Simulation summary

We ran PBEsol on the neutral O vacancy (site 1 of 4) in WHf3O8 in P2, no. 3 (24-atom cell) and found that its D(E) averaged from about 0.4 eV below to about 0.4 eV above E_F is 0.392 states/eV per atom.

When Ho2MgGe2 in P4/mbm is calculated with r²SCAN, the resistivity × MFP, worst axis is 46.2 ×10⁻¹⁶ Ω m².

When a-Ti–Sr–Zr–O (15.2 at.% Ti, 11.5 at.% Sr, 10.4 at.% Zr and 62.8 at.% O) is calculated with r²SCAN (remark: a learned potential made the glass), the DC dielectric constant is 19.390.

When Ti3Ag4 in I4/mmm is calculated with PET-OMat-S (machine-learned potential), the E_form is -0.01 eV atom⁻¹.

We ran r2SCAN+rVV10 on La5AuS4 in C2/m and found that its elastic constant C46 is -11.3 GPa.

We ran PET-OMAD-S (machine-learned potential) on TiSSe in Pnma, no. 62 (remark: without LO-TO splitting) and found that its highest phonon wavenumber at q = 0 (without LO–TO splitting) is 375 cm^-1.

When BaFeF4 in Cmc21 is calculated with PBEsol+U, the maximum polar LO phonon wavenumber is 501 cm^-1.

When ZrB2(10-11)/AgInO2(01-12) is calculated with r2SCAN+rVV10, the shortest interatomic distance across the interface is 1.43 angstrom and the interfacial dipole shift is -0.66 eV.

We ran r²SCAN on WV in Cmmm, no. 65 and found that its volume-normalised absorption cross-section of a small spherical particle in water over 400–700 nm is 12 μm²/μm³ and its volume-normalised absorption cross-section of a small spherical particle in water over 700–1350 nm is 4.6 μm²/μm³.

When LaAg4Al8 in I4/mmm is calculated with r²SCAN, the unscreened intraband plasma energy is 4.53 eV, the lowest unscreened intraband plasma energy over electric-field directions is 4.44 eV, the energy of the lowest-lying plasmon is 13.75 eV, the quasi-static Q_LSPR (−ε_1/ε_2) at 633 nm is 0.26, the percentage of solar radiation absorbed by an opaque slab is 32 % and the daylight transmission at 10 nm thickness is 14 %.

When PtPd15Ni4 in P4/mmm, no. 123 is calculated with r²SCAN, the net magnetization is 0.39 T and the degree of spin polarisation at the Fermi energy is -74 %.

We ran r²SCAN on Pt2PdB2 in Cc, no. 9 and found that its CIELAB lightness L* is 76, its redness (a*) is -2, its b* coordinate in CIELAB colour space is 2 and its C* is 3.

We ran r²SCAN on ZnAu2Cu6 in C2/m, no. 12 and found that its CIELAB lightness L* is 85, its redness (a*) is 4, its b* coordinate in CIELAB colour space is 6 and its C* is 8.

We ran r2SCAN+rVV10 on La2SbSe in P4/mmm and found that its D(E_F) with spin-orbit interaction is 0.41 per eV per atom.

When Ti4O5 in I4/m, no. 87 is calculated with r2SCAN+U, the elastic constant C11 is 354 GPa, the elastic constant C12 is 86.3 GPa, the elastic constant C13 is 79.0 GPa, the elastic constant C33 is 429 GPa, the elastic constant C44 is 63.5 GPa and the elastic constant C66 is 121 GPa.

When MnCs2Cl5 in I4mm, no. 107 is calculated with r2SCAN+U+rVV10 shifted to the HSE06 gap, the n_o(589 nm) is 2.03 and the refractive index along the c axis at 589 nm is 1.79.

We ran PBEsol on the (10-12) surface of ThRuInH2 in P63/mmc and found that its vacuum work function is 3.81 eV.

When ZrNi3(10-10)/TiC(100) is calculated with r2SCAN+rVV10, the ideal work of separation (W_sep) is 3.26 J/m², the shortest interatomic distance across the interface is 1.95 angstrom and the junction contact potential is 0.290 eV.

When a neutral Zn-on-La antisite defect in Zn3La2Ca in P4/mmm, no. 123 (24-atom cell, from the pure elements) is calculated with PBEsol, the formation energy E_f is 0.78 eV.

We ran r²SCAN on Al12MoNb2 in Cm, no. 8 (+1% uniaxial strain along [010]) and found that its V/N is 16.6 Å^3/atom.

When Na3PdGa3O8 in R-3m is calculated with r²SCAN, the number of 2p electrons per oxygen atom in filled states is 5.0 and the occupied O 2p band center relative to the valence band maximum is -2.33 eV.

When ferrous pyrophosphate in C2/m, no. 12 (+0.5% uniaxial strain along [010]) is calculated with HSE06, the maximum atom-resolved spin moment is 3.727 μ_B, the E_strained − E_unstrained is 0.061 meV/atom and the longitudinal stress in uniaxial tension (+) or compression (−) is 0.620 GPa.

We ran r2SCAN+U on CsVS2O8 in P-3, no. 147 (at 600 K) and found that its median velocity of phonons carrying heat along the worst-conducting direction is 1.8 km/s.

When the complex formed by C substituting for B and a N-on-B antisite defect in h-boron nitride is calculated with HSE06 (remark: some electrons of C_B–N_B(-2) may be the host's own; the host may rearrange around N_B(-1)), the pairing energy (n-type limit, E_F = E_c, energy cost of separating the pair) is 1.84 eV.

We ran r2SCAN+rVV10 on C9H6N2O3 in P2_1/c, no. 14 and found that its number of 2p electrons per carbon atom in filled states is 2.7, its occupied C 2p band center relative to the valence band maximum is -5.27 eV, its number of 1s electrons per hydrogen atom in filled states is 0.7, its occupied H 1s band center relative to the valence band maximum is -6.17 eV, its number of 2p electrons per oxygen atom in filled states is 4.4 and its occupied O 2p band center relative to the valence band maximum is -3.85 eV.

When free holes in CdHgSeS in R3m, no. 160 is calculated with r2SCAN with spin–orbit coupling (remark: The undoped crystal's own electrons and holes change the coefficient by 10 μV/K or more up to 10¹⁸ per cm³ at 300 K, up to 10¹⁹ at 600 K and up to 10²⁰ at 900 K, and the second set's often at heavier doping and lower temperature too. Those values, of which some even have their sign reversed, hang on the gap, and on giving electrons and holes the same relaxation time. r2SCAN usually makes a gap too narrow. HSE06 gives these bands a gap of 0.58 eV), the (PF/τ)_max (300 K) is 6.9 ×10¹⁰ W/(m K² s), the (PF/τ)_max (600 K) is 21 ×10¹⁰ W/(m K² s) and the (PF/τ)_max (900 K) is 40 ×10¹⁰ W/(m K² s).

We ran r²SCAN on the (10-11) surface of Sn3Zr5P in P6_3/mcm, no. 193 (top layer a half-occupied layer of Zr2P, then ZrSn) and found that its vacuum work function is 3.74 eV.

We ran r²SCAN on LaSiP3 in P2_1/c, no. 14 and found that its largest phonon frequency in the Brillouin zone is 536 cm^-1, its phonon band center is 254 cm^-1, its Debye temperature from the mean phonon frequency is 487 K, its maximum phonon gap width Δω_max is 54 cm^-1, its ZPE is 47.2 meV/atom and its isochoric specific heat capacity (298 K) is 0.413 J g⁻¹ K⁻¹.

When the Sn vacancy in strontium stannate in Cmcm, no. 63 is calculated with r2SCAN with HSE06 band edges, the zero-phonon transition energy for electron capture by the q = 0 defect is 2.23 eV, the lattice relaxation energy for electron capture by the 0 charge state is 1.32 eV, the average phonon energy for electron capture in charge state 0 is 48 meV, the lower-bound Huang-Rhys factor for capture of an electron by the defect with charge 0 is 27.4, the classical NMP barrier (e⁻ capture, initial charge state 0) is 0.15 eV and the luminescence peak if a centre of charge 0 captures an electron radiatively is 0.91 eV.

When a H interstitial defect in ordered In0.75Al0.25N in Cm, no. 8 is calculated with r2SCAN with HSE06 band edges, the charge-state transition level (1+/0) referenced to the VBM is 1.40 eV and the charge-state transition level (1+/0) under the CBM is 0.01 eV.

We ran r²SCAN on the (110) surface of RhMgGd4 in F-43m, no. 216 (top layer Mg, then Rh, 5 Gd and Gd6Mg2Rh2) and found that its vacuum work function is 3.29 eV.

We ran r2SCAN+rVV10 on In2SrP2 in P6_3/mmc, no. 194 and found that its lowest exciton binding energy including phonon screening is 0.0041 eV, its radius a_X of the lowest-lying exciton (lattice polarisation included) is 109.6 angstrom, its relative lowering of the binding energy E_b of the lowest-lying exciton, direct or indirect, by lattice polarization is 56 % and its phonon energy at which the cumulative ionic screening reaches 90% of its total is 40 meV.